When Cs3SnSb3 (Cm) is calculated with r2SCAN+rVV10, the energy above hull is 28 meV/atom, the cohesive energy is 2.55 eV/atom, the states at Fermi level is 0.02 per eV per atom, the unenhanced Sommerfeld coefficient is 0.35 mJ/(mol K²), the density is 4.77 g/cm³ and the formation energy with spin-orbit coupling is -0.525 eV/atom. When CuAl2S4 (I-42m) is calculated with r2SCAN, the energy above hull is 75 meV/atom, the cohesive energy is 4.20 eV/atom, the states at Fermi level is 0.43 per eV per atom, the unenhanced Sommerfeld coefficient is 7.07 mJ/(mol K²) and the density is 2.88 g/cm³. We ran PBEsol+DMFT on Sc4Ir2Rh (0001) (R-3m) (7.3 Å film) and found that its electronic heat capacity coefficient γ is 13.734 mJ/(mol K²). We ran r2SCAN on Ca3Cu5Ga6 (Pmmn) and found that its energy above hull is 39 meV/atom, its cohesive energy is 3.40 eV/atom, its states at Fermi level is 0.36 per eV per atom, its unenhanced Sommerfeld coefficient is 11.9 mJ/(mol K²) and its density is 5.93 g/cm³. When Au2SiSb (R-3m) is calculated with r2SCAN, the energy above hull is 119 meV/atom, the cohesive energy is 3.43 eV/atom, the states at Fermi level is 0.37 per eV per atom, the unenhanced Sommerfeld coefficient is 3.48 mJ/(mol K²), the density is 11.2 g/cm³ and the formation energy with spin-orbit coupling is 0.074 eV/atom. We ran r2SCAN+rVV10 on Sn4TeSe2S (P2/m) and found that its energy above hull is 74 meV/atom, its cohesive energy is 3.47 eV/atom, its states at Fermi level is 0.02 per eV per atom, its unenhanced Sommerfeld coefficient is 0.40 mJ/(mol K²), its density is 6.00 g/cm³ and its formation energy with spin-orbit coupling is -0.356 eV/atom. When Bi2Sb3 (Cm) is calculated with r2SCAN+rVV10, the cohesive energy is 2.70 eV/atom, the states at Fermi level is 0.03 per eV per atom, the unenhanced Sommerfeld coefficient is 0.35 mJ/(mol K²) and the density is 7.95 g/cm³. When BaPd4As6 (C2/c) is calculated with r2SCAN, the energy above hull is 0.0 meV/atom, the cohesive energy is 3.85 eV/atom, the states at Fermi level is 0.013 per eV per atom, the unenhanced Sommerfeld coefficient is 0.3 mJ/(mol K²) and the density is 7.59 g/cm³. We ran r2SCAN+DMFT at 600 K with a fixed double counting on FeAl2 (Fd-3m) (double counting: fixed, bands: r2scan, kelvin: 600) and found that its magnetic ions' share of the states at the poorer edge of the gap by DMFT, taken as 0 if there is no gap or a wide band sets it is 0.00 % and its electronic heat capacity coefficient by DMFT is 6.3 mJ/(mol K²). Measurements on BaAg (FeB type, Pnma) find a density of 5.68 g/cm³ (X-ray diffraction). We ran r2SCAN on BaAg (Pm-3m) and found that its energy above hull is 39 meV/atom, its cohesive energy is 2.68 eV/atom, its states at Fermi level is 0.94 per eV per atom, its unenhanced Sommerfeld coefficient is 4.44 mJ/(mol K²) and its density is 6.00 g/cm³. When Sc2Mn3Ir (P6_3/mmc) is calculated with r2SCAN, the energy above hull is 20 meV/atom, the cohesive energy is 4.60 eV/atom, the states at Fermi level is 0.82 per eV per atom, the unenhanced Sommerfeld coefficient is 11.58 mJ/(mol K²), the density is 7.56 g/cm³ and the formation energy with spin-orbit coupling is -0.453 eV/atom. We ran PBEsol+DMFT on VTiAs2 (Pmc21) and found that its electronic heat capacity coefficient γ is 16.844 mJ/(mol K²). We ran r2SCAN on Ca3Pt4Si4 (Immm) and found that its energy above hull is 78 meV/atom, its cohesive energy is 5.30 eV/atom, its states at Fermi level is 0.47 per eV per atom, its unenhanced Sommerfeld coefficient is 12.2 mJ/(mol K²), its density is 7.88 g/cm³ and its formation energy with spin-orbit coupling is -0.954 eV/atom. When CoV (Pm-3m) (+1% uniaxial strain along [110]) is calculated with PBEsol+DMFT, the electronic heat capacity coefficient γ is 25.32 mJ/(mol K²). We ran r2SCAN on BaMg2Au (Cmcm) and found that its energy above hull is 0.0 meV/atom, its cohesive energy is 2.70 eV/atom, its states at Fermi level is 0.57 per eV per atom, its unenhanced Sommerfeld coefficient is 5.36 mJ/(mol K²), its density is 5.58 g/cm³ and its formation energy with spin-orbit coupling is -0.495 eV/atom. We ran r2SCAN, harmonic, at constant volume on Sc3AlB (Pm-3m) and found that its harmonic heat capacity at 298 K by r2SCAN is 109.5 J/(mol K). When Th2CoAu (P2_1/m) is calculated with r2SCAN, the energy above hull is 0.0 meV/atom, the cohesive energy is 5.44 eV/atom, the states at Fermi level is 0.70 per eV per atom, the unenhanced Sommerfeld coefficient is 6.60 mJ/(mol K²), the density is 12.58 g/cm³ and the formation energy with spin-orbit coupling is -0.468 eV/atom. When CdAlBiTe (R3m) is calculated with r2SCAN, the lowest optical phonon at the zone centre (negative if imaginary) is 32.51 cm⁻¹, the mean linear thermal expansion coefficient at 300 K is 6.602 10⁻⁶/K, the thermal expansion coefficient across the c axis at 300 K is 6.351 10⁻⁶/K, the thermal expansion coefficient along the c axis at 300 K is 7.104 10⁻⁶/K, the mean Grüneisen parameter at 300 K is 0.711 and the heat capacity at constant pressure at 300 K is 95.52 J/(mol K). When TlHoTe2 (R-3m) is calculated with r2SCAN+rVV10, the isochoric heat capacity (50 K) is 63.6 J/(mol K), the isochoric heat capacity (100 K) is 87.6 J/(mol K), the isochoric heat capacity (200 K) is 96.4 J/(mol K), the isochoric heat capacity (298 K) is 98.4 J/(mol K), the isochoric heat capacity (600 K) is 99.2 J/(mol K) and the isochoric heat capacity (1000 K) is 99.6 J/(mol K). When Pt2AuZn6 (C2/m) is calculated with r2SCAN, the energy above hull is 49 meV/atom, the cohesive energy is 2.99 eV/atom, the states at Fermi level is 0.24 per eV per atom, the unenhanced Sommerfeld coefficient is 5.13 mJ/(mol K²), the density is 12.54 g/cm³ and the formation energy with spin-orbit coupling is -0.358 eV/atom. We ran a learned potential, harmonic, on a structure that the potential relaxed and DFT didn't on Li2PdH6 (Fm-3m) (element: Li) and found that its ratio of the lowest phonon gap's upper edge to its lower (1 if there is no gap) by a learned potential is 2.08, its zero-point energy by a learned potential is 147.4 meV per atom, its vibrational entropy at 298 K by a learned potential is 124.2 J/(mol K), its mean frequency of Li's vibrations by a learned potential is 232 cm⁻¹ and its root-mean-square displacement of Li along one axis at 298 K by a learned potential is 0.161 Å. We ran r2SCAN on Ra2Mn3Bi2O2 (I4/mmm) and found that its energy above hull is 54 meV/atom, its cohesive energy is 3.82 eV/atom, its states at Fermi level is 0.02 per eV per atom, its unenhanced Sommerfeld coefficient is 0.54 mJ/(mol K²), its density is 8.19 g/cm³ and its formation energy with spin-orbit coupling is -1.267 eV/atom. When CsCl-type VRu is calculated with r2SCAN, the specific heat at 300 K is 0.322 J/(g K) and the electrons part of heat capacity is 1.4 J/(mol K). We ran r2SCAN on Ca2IrSn8 (P4/mmm) and found that its energy above hull is 85 meV/atom, its cohesive energy is 3.70 eV/atom, its states at Fermi level is 0.25 per eV per atom, its unenhanced Sommerfeld coefficient is 6.4 mJ/(mol K²), its density is 7.33 g/cm³ and its formation energy with spin-orbit coupling is -0.296 eV/atom.